First-principles data

At the rev-vdW-DF2 level, Pt4SeS7 (space group #6) shows a unit-cell volume of 232.0 Å³, a number of formula units Z of 1 and a volume per atom of 19.33 Å³. At the r²SCAN+rVV10 level, strontium thiogallate (space group #66) shows a unit-cell volume of 654.1 Å³ and a number of atoms in the cell of 28. At the r²SCAN+rVV10 level, PtSn2S3Se3 (space group P3m1) shows a unit-cell volume of 207.1 Å³ and a number of atoms in the cell of 9. At the DFT (PBE) level, table salt shows a unit-cell volume (Z = 4) of 185.6 Å³. At the PET-OMat-S (machine-learned potential) level, MgZn3Se2Te2 (space group P3m1) shows a unit-cell volume (8 atoms) of 221.4 Å³. According to DFT (PBEsol), Hf4NiAl (space group #124) has a unit-cell volume (Z = 2) of 222.9 Å³. According to r²SCAN+rVV10, CsMgI3 (space group P63/mmc) has a unit-cell volume of 400.7 Å³ and a number of formula units Z of 2. At the PBE+D3(BJ) level, rhenium ditelluride (space group #62) shows a unit-cell volume of 290.2 Å³ and a number of atoms in the cell of 12. At the DFT-LDA level, HfSnSi2O8 (space group #119) shows a unit-cell volume of 252.5 Å³, a number of formula units Z of 2 and a volume per atom of 10.52 Å³. According to PET-OMat-S (machine-learned potential), ScNbC2 (space group #166) has a unit-cell volume (hexagonal axes, Z = 3) of 142.7 Å³. According to r2SCAN meta-GGA, fluorite-type strontium chloride has a unit-cell volume (12 atoms) of 342.6 Å³. According to rev-vdW-DF2, MoSeTe (space group #6) has a unit-cell volume of 276.1 Å³ and a number of atoms in the cell of 12. At the DFT (PBE) level, ScBi2AlO6 (space group R3) shows a unit-cell volume (hexagonal axes) of 403.1 Å³ and a number of formula units Z of 3. At the DFT (PBE) level, GaInN2 (space group #156) shows a unit-cell volume (4 atoms) of 56.36 Å³. According to PET-OMAD-S (machine-learned potential), InB6N4As3 (space group #44) has a unit-cell volume of 283.2 Å³, a number of formula units Z of 2 and a volume per atom of 10.11 Å³. According to r2SCAN meta-GGA, Ti3NbN4 (space group #25) (remark: doubtful) has a unit-cell volume of 80.42 Å³, a number of formula units Z of 1 and a volume per atom of 10.05 Å³. According to HSE06 hybrid DFT, La2In3GaAl4 (space group Amm2) has a unit-cell volume (20 atoms) of 466.9 Å³. According to PBE+D3(BJ), bismuth iodide (space group #162) has a unit-cell volume (8 atoms) of 338.1 Å³. At the DFT (PBE) level, La2LuGaO6 (space group #14) shows a unit-cell volume (Z = 2) of 271.6 Å³. At the PET-OMat-S (machine-learned potential) level, MgRh2Ga (space group Fm-3m) shows a unit-cell volume of 229.2 Å³ and a number of atoms in the cell of 16. According to r2SCAN meta-GGA, TiSn3S4Se4 (space group #8) has a unit-cell volume of 593.7 Å³ and a number of formula units Z of 2. According to rigid-ion Morse (force field), GeSiO4 (space group #43) has a unit-cell volume of 739.2 Å³ and a number of atoms in the cell of 48. At the HSE06 hybrid DFT level, Na2O8IBr (space group #119) shows a unit-cell volume of 386.0 Å³ and a number of atoms in the cell of 24. At the r²SCAN+rVV10 level, CoZn3 (space group I4/mmm) shows a unit-cell volume (8 atoms) of 100.4 Å³.